Simulation summary

When Cu2MnTiS2Se2 [Fmm2, #42] is calculated with HSE06 (remark: not the ground state), the total magnetic moment per formula unit is 5.00 μB. When RhO2H [P213, #198] is calculated with r²SCAN+D4, the magnetic moment is 0.00 μB/formula unit.